First-principles data

SnSiAs2 in P2/m / r2SCAN meta-GGA / density: 3.26 g/cm³ / energy above competing phases: 64 meV/atom / cohesive energy: 3.44 eV/atom